First-principles data

We ran r²SCAN on CaMgTe2 (R-3m) and found that its volume of the unit cell (hexagonal axes) is 352.1 Å³ and its number of atoms in the cell is 12.